Computed values

| formula | space group | case | theory | remark | result |
|---|---|---|---|---|---|
| PtAu2Sn6 intermetallic | P-31m, no. 162 | - | DFT (r2SCAN) | - | platinum 5d density of states at the Fermi energy per eV per platinum atom 0.15; gold 5d density of states at the Fermi energy per eV per gold atom 0.061; tin 5s density of states at the Fermi energy per eV per tin atom 0.054; tin 5p density of states at the Fermi energy per eV per tin atom 0.44 |
| magnesium zinc fluoride (MgZn2F6) | P42/mnm, no. 136 | - | r²SCAN shifted to the HSE06 gap | - | direct-transition absorption onset at α = 1 × 10⁴ cm⁻¹ 7.94 eV; computed energy difference ΔE (absorption onset minus band gap) 0.97 eV; direct-transition absorption onset at α = 10 × 10⁴ cm⁻¹ 8.72 eV; optical absorption coefficient for vertical transitions at a wavelength of 589 nm 0.00 per μm; ideal solar cell efficiency for a 0.5 μm thick absorber with direct absorption only 0.0 % |
| zinc indium sulfide (ZnIn2S4) | R3m, no. 160 | isolated sheet, 2 layers | MACE-MPA-0+D3(BJ) (machine-learned potential) | - | cleaving energy 0.49 J m-2 |
| lithium manganese fluoride (LiMnF4) | P21/c, no. 14 | - | r²SCAN+U | - | per-axis rms displacement of Li atoms from equilibrium at 298 K 0.135 Å; per-axis rms displacement of Mn atoms from equilibrium at 298 K 0.081 Å; per-axis rms displacement of F atoms from equilibrium at 298 K 0.110 Å |
| strontium zinc hafnium sulfide (Sr2ZnHfS5) | Cmc21, no. 36 | - | DFT (r2SCAN) | - | formation energy relative to the convex hull 24 meV atom⁻¹; cohesive energy of the solid 4.82 eV/atom; calculated density 4.69 g/cm³; SOC-corrected formation energy -1.906 eV/atom |
| strontium molybdenum oxide (SrMoO3) | P-1, no. 2 | - | r²SCAN+U | - | Sr-site V_zz -3.23 ×10²¹ V/m²; asymmetry parameter η of the Sr EFG tensor 0.73; magnitude of the Sr quadrupole coupling constant 23.8 MHz; position of the highest-frequency peak in the strontium NQR spectrum 3.79 MHz |
| LaSeCl | F-43m, no. 216 | - | SevenNet-0+D3(BJ) (machine-learned potential) | - | heat of formation -2.29 eV/atom |
| yttrium bismuth selenide (Y3BiSe2) | P-3m1, no. 164 | - | r²SCAN+rVV10 | - | reflectivity (450 nm) 26 %; reflectivity (550 nm) 29 %; reflectivity (633 nm) 36 %; reflectivity (650 nm) 38 % |
| niobium tungsten carbide (NbWC) | P3m1, no. 156 | - | DFT (PBEsol) | without LO-TO splitting | highest-frequency Γ mode without LO–TO splitting 668 cm⁻¹ |
| Sr2MgIn8 intermetallic | P4/mmm, no. 123 | - | DFT (r2SCAN) | - | strontium 4d density of states at the Fermi energy per eV per strontium atom 0.45; indium 5s density of states at the Fermi energy per eV per indium atom 0.11; indium 5p density of states at the Fermi energy per eV per indium atom 0.39 |
| amorphous S49Ge46Te5 | - | - | r²SCAN+rVV10 | a learned potential made the glass | high-frequency dielectric constant 8.87; static dielectric constant (electronic + ionic) 16.3 |
| TiVCr intermetallic | I4mm, no. 107 | - | r²SCAN+SOC | - | magnetic anisotropy energy (MAE) -0.013 meV per magnetic atom |
| calcium phosphide (CaP) | P-62m, no. 189 | - | DFT (r2SCAN) | signs depend on the cell's orientation | r11 Pockels coefficient 0.35 pm/V |
| Ag2GeF6 | P21/c, no. 14 | CB electrons | HSE06+SOC | - | Seebeck coefficient (1e+18 cm⁻³ doping, 600 K) -502 μV K⁻¹; Seebeck coefficient (1e+19 cm⁻³ doping, 600 K) -307 μV K⁻¹; Seebeck coefficient (1e+20 cm⁻³ doping, 600 K) -130 μV K⁻¹ |
| Ga3P2Sb | Imm2, no. 44 | - | DFT (PBEsol) | - | lowest zone-centre optic mode frequency (negative when imaginary) 65.18 cm⁻¹ |
| RbPbIO6 | P6322, no. 182 | - | DFT (r2SCAN) | - | I-site V_zz 2.59 ×10²¹ V/m²; asymmetry parameter η of the I EFG tensor 0.00; magnitude of the I quadrupole coupling constant 43.1 MHz; position of the highest-frequency peak in the iodine NQR spectrum 12.9 MHz; O-site V_zz 13.8 ×10²¹ V/m²; asymmetry parameter η of the O EFG tensor 0.69 |